Simulation summary

- AlCu2Mg6 (Immm): DFT (r2SCAN) volume of the conventional unit cell (36 atoms) 685.1 Å³
- IrBrCl2 (Cm): r2SCAN+rVV10 volume of the conventional unit cell (Z = 4) 381.6 Å³, volume per atom 23.85 Å³
- Ru7V (P-6m2): SevenNet-l3i5 (machine-learned potential) volume of the conventional unit cell 111.1 Å³, number of atoms in the cell 8
- ScYSi (I4/mmm): DFT (PBEsol) volume of the conventional unit cell (12 atoms) 264.9 Å³
- AlUSi (P6/mmm): DFT (r2SCAN) volume of the conventional unit cell (6 atoms) 122.4 Å³, volume per atom 20.40 Å³
- CuAuCa2 (Fm-3m): AM05 volume of the conventional unit cell (16 atoms) 358.2 Å³, volume per atom 22.39 Å³
- Ga4MgLa (P6/mmm): PET-OMAD-S (machine-learned potential) volume of the conventional unit cell (6 atoms) 118.6 Å³
- GaInSb2 (P3m1): DFT-LDA volume of the conventional unit cell 124.2 Å³, number of formula units Z 1
- Zn2Cu3 (R-3m): DFT (r2SCAN) volume of the conventional unit cell (hexagonal axes, Z = 3) 184.3 Å³, volume per atom 12.29 Å³
- AuCoNbY (Amm2): DFT (PBEsol) volume of the conventional unit cell (8 atoms) 145.5 Å³
- Cr7W6 (R-3m): DFT (PBE) volume of the conventional unit cell (hexagonal axes) 536.2 Å³, number of atoms in the cell 39, volume per atom 13.75 Å³
- Cu3V (Pm-3m): HSE12 volume of the conventional unit cell 53.42 Å³, number of formula units Z 1